{"compound": "LuLiS2", "space_group": "R-3m, No. 166", "system": "arsenic replacing sulfur, 1/14 substitution", "method": "TASK", "theoretical width of the largest electronic gap close to EF [eV]": 1.770, "theoretical highest occupied to lowest unoccupied eigenvalue gap [eV]": 0.457}
{"compound": "AuAsTe4", "space_group": "C2/m", "system": "at 4.5 GPa", "method": "PBEsol", "lowest zone-center optical phonon frequency (negative if imaginary) [cm-1]": 48.97}
{"compound": "Sn2AgLi2", "space_group": "I41/amd, No. 141", "method": "r2SCAN", "occupation n_4d per Ag atom": 9.8, "silver 4d band centre (filled states only, Fermi level at zero) [eV]": -5.16, "occupation n_5s per Sn atom": 1.5, "tin 5s band centre (filled states only, Fermi level at zero) [eV]": -7.22, "occupation n_5p per Sn atom": 3.2, "tin 5p band centre (filled states only, Fermi level at zero) [eV]": -2.38}
{"compound": "ZrP2O6H2", "space_group": "P-3m1, No. 164", "method": "HLE17", "remark": "doubtful", "hole effective mass (harmonic mean over directions) [m0]": 2.390}
{"compound": "Cu4La3Ge2", "space_group": "C2/m, No. 12", "method": "r2SCAN", "real part of the relative permittivity at 633 nm": -2.5, "imaginary part of the dielectric function at 633 nm": 14}
{"compound": "CaPbCdBr6", "space_group": "P-31c", "method": "r2SCAN+rVV10", "occupation n_6s per Pb atom": 2.0, "occupied Pb 6s band center relative to the valence band maximum [eV]": -6.26, "occupation n_6p per Pb atom": 1.3, "occupation n_4d per Cd atom": 10, "occupied Cd 4d band center relative to the valence band maximum [eV]": -7.21, "occupation n_4p per Br atom": 5.6}
{"compound": "Sn2Ge2PAs3", "space_group": "C2, No. 5", "method": "r2SCAN", "mean atomic volume [Å3/atom]": 25}
{"compound": "PtNi4Fe", "space_group": "Amm2, No. 38", "method": "PET-OMat-S (machine-learned potential)", "Debye temperature (elastic) [K]": 415.3}
{"compound": "stannite SnCdCu2Se4", "system": "T = 300 K", "method": "r2SCAN", "cubic anharmonic force as a percentage of the harmonic force at classical thermal displacements": 23, "percent 4-phonon contribution to τ⁻¹ of heat-carrying phonons": 22, "off-diagonal contribution to lattice thermal conductivity in percent": 2}
{"compound": "Zn2Au3Sc", "space_group": "P-3m1, No. 164", "method": "r2SCAN", "real part of the relative permittivity at 633 nm": -12, "imaginary part of the dielectric function at 633 nm": 13}
{"compound": "WVS3Se", "space_group": "P3m1, No. 156", "method": "rVV10", "density of states within about 0.4 eV of the Fermi energy [states/eV per atom]": 0.276, "spin polarization ratio near the Fermi energy [%]": -36.47, "maximum local spin moment [μ_B]": 0.804}
{"compound": "Cu2BaSi2", "space_group": "Cmcm, No. 63", "method": "r2SCAN", "elastic constant C44 [GPa]": 40.8, "elastic constant C55 [GPa]": 8.1, "elastic constant C66 [GPa]": 30.4}
{"compound": "BaLiB3S6", "space_group": "Cc, No. 9", "method": "r2SCAN", "one-dimensional rms displacement of Li atoms at 298 K [angstrom]": 0.169, "one-dimensional rms displacement of Ba atoms at 298 K [angstrom]": 0.140, "one-dimensional rms displacement of B atoms at 298 K [angstrom]": 0.135, "one-dimensional rms displacement of S atoms at 298 K [angstrom]": 0.158}
{"compound": "AlGa7Mg16P8N32", "space_group": "Cm, No. 8", "method": "r2SCANh", "total magnetic moment per atom [μB/atom]": 0.0}
{"compound": "Fr2AgGaF6", "space_group": "Fm-3m", "method": "r2SCAN", "E above hull [meV/atom]": 0.0, "density [g/cm³]": 6.94, "SOC-corrected formation energy [eV per atom]": -2.650}
{"compound": "Au2AgZr", "space_group": "Pmmn, No. 59", "method": "r2SCAN", "modulus of rigidity (G) [GPa]": 41.5, "modulus of elasticity [GPa]": 114, "Poisson ratio": 0.37, "density [g/cm³]": 13.5, "bulk modulus [GPa]": 144, "universal anisotropic index": 0.90}
{"compound": "Ga2In3Mg4", "space_group": "C2/m, No. 12", "method": "r2SCAN", "elastic constant C44 [GPa]": 12.1, "elastic constant C55 [GPa]": 28.6, "elastic constant C66 [GPa]": 14.0, "elastic constant C15 [GPa]": -4.6, "elastic constant C25 [GPa]": 4.3, "elastic constant C35 [GPa]": 10.6}
{"compound": "PdTi2Hf4Sb", "space_group": "Pm, No. 6", "method": "PBEsol", "longitudinal sound speed in the polycrystalline material [km/s]": 4.259, "speed of sound (shear waves, polycrystal) [km/s]": 2.262, "Debye temperature (elastic) [K]": 282.9}
{"compound": "Sn4Au4EuSr", "space_group": "P4mm, No. 99", "method": "r2SCAN", "remark": "doubtful", "density of states within about 0.2 eV of the Fermi energy [states/eV per atom]": 0.662}
{"compound": "Ce2Tl3NaSe6", "space_group": "C2/m, No. 12", "method": "r2SCAN+rVV10", "E above hull [meV/atom]": 6, "cohesive energy Ec [eV per atom]": 4.06, "density [g/cm³]": 6.57, "SOC-corrected formation energy [eV per atom]": -1.270}
{"compound": "IrRhCo2Se8", "space_group": "P2/m, No. 10", "method": "r2SCAN", "bandwidth of the spin-wave dispersion [meV]": 113}
{"compound": "Ga2CaAs2 (10-11)", "space_group": "R-3m, No. 166", "system": "outermost layer a half-occupied layer of Ca, subsurface As, from the bulk band edges", "method": "HSE06", "surface ionization potential [eV]": 2.7}
{"compound": "HfPtPd2", "space_group": "P4/mmm", "method": "PBEsol", "ΔHf [eV per atom]": -1.0}
{"compound": "MoW6Ta5", "space_group": "Immm, No. 71", "method": "r2SCAN", "remark": "metallic, and in good metals electrons carry most of the heat", "bulk/shear modulus ratio": 2.86, "vl [km/s]": 4.70, "S-wave velocity VS [km/s]": 2.29, "average sound velocity [km/s]": 2.58, "T_Debye [K]": 301, "minimum lattice thermal conductivity κ_min [W/(m K)]": 0.79}